Within PET-OMat, harmonic (on a structure that the potential relaxed and DFT didn't), K2NbClF6 [#42] is found to have an upper edge divided by lower edge of the lowest-frequency gap in the phonon spectrum computed with a machine-learning force field (1 without a gap) of 1.19, a MLIP zero-point energy E_ZPE of 43.4 meV atom⁻¹, a vibrational entropy at 298 K by a learned potential of 322 J/(mol K) and a harmonic vibrational heat capacity at T = 298 K using a machine-learning force field (MLFF) of 217 J/(mol K).
Within a learned potential, harmonic, on a structure that the potential relaxed and DFT didn't, KNa2I3O9 [#158] (element: K) is found to have an upper edge divided by lower edge of the lowest-frequency gap in the phonon spectrum computed with a machine-learning force field (1 without a gap) of 1.48, a MLIP zero-point energy E_ZPE of 56.9 meV atom⁻¹, a vibrational entropy at 298 K by a learned potential of 405 J/(mol K) and a K-projected average phonon frequency ⟨ω⟩ (ML potential) of 120 cm-1.
Within PET-MAD, harmonic (on a structure that the potential relaxed and DFT didn't), LiLaSnP2 [Pnma] is found to have an upper edge divided by lower edge of the lowest-frequency gap in the phonon spectrum computed with a machine-learning force field (1 without a gap) of 1.21, a MLIP zero-point energy E_ZPE of 36.1 meV atom⁻¹, a vibrational entropy at 298 K by a learned potential of 160.0 J/(mol K) and a harmonic vibrational heat capacity at T = 298 K using a machine-learning force field (MLFF) of 114.0 J/(mol K).
potarite (PdHg) [#123] was studied in a learned potential, harmonic, on a structure that the potential relaxed and DFT didn't, where its upper edge divided by lower edge of the lowest-frequency gap in the phonon spectrum computed with a machine-learning force field (1 without a gap) equals 1, its MLIP zero-point energy E_ZPE equals 20.4 meV atom⁻¹ and its vibrational entropy at 298 K by a learned potential equals 86.0 J/(mol K).